Calculated properties

crystal & symmetry & theory & ω_p [eV] & RMS Fermi velocity [×10⁵ m/s] & product of resistivity and mean free path [×10⁻¹⁶ Ω m²] \\
\hline
ZnCu₄Ca & No. 216 & r²SCAN & 5.53 & 5.43 & 9.54 \\